First-principles data

Crystal & Symmetry & Case & Functional & Remark & Result \\
\hline
SrCo$_{3}$Ga$_{2}$ & P6/mmm & fixed SrIr$_{3}$Ga$_{2}$ cell & r2SCAN & doubtful & lowest zone-centre optic mode frequency (negative when imaginary) 83.99 cm-1 \\
Pt3Au2 & P-3m1 & +1% biaxial strain in the (11-20) plane & PET-OMAD-S (machine-learned potential) & - & lowest zone-centre optic mode frequency (negative when imaginary) 23.04 cm-1 \\
PSe$_{2}$ & C2 & - & MACE-MPA-0+D3(BJ) (machine-learned potential) & doubtful & lowest zone-centre optic mode frequency (negative when imaginary) 25.50 cm-1 \\
Fe$_{2}$Ir$_{2}$Pd$_{3}$ & R3m & - & MACE-MPA-0 (machine-learned potential) & - & lowest zone-centre optic mode frequency (negative when imaginary) 38.23 cm-1 \\
ordered AlAs$_{0.2}$Sb$_{0.8}$ & R3m & at 1 GPa & r2SCAN & - & lowest zone-centre optic mode frequency (negative when imaginary) 40.41 cm-1; average lattice thermal conductivity at 300 K 37.24 W/m-K; κ$_{lat}$ ⊥ c at 300 K 41.52 W/m-K; orientation-averaged phonon thermal conductivity at 300 K for isotopically pure material 38.09 W/m-K \\
Ca$_{3}$Ag & P$\bar{6}$m2 & - & BEEF-vdW & - & lowest zone-centre optic mode frequency (negative when imaginary) 57.49 cm-1 \\
Cu2Zn4AlSi & P-6m2 & - & PBEsol & - & lowest zone-centre optic mode frequency (negative when imaginary) 47.45 cm-1 \\
MgZn4Se2Te3 & R3m & -1% uniaxial strain along [1-100] & r2SCAN & - & lowest zone-centre optic mode frequency (negative when imaginary) 28.31 cm-1 \\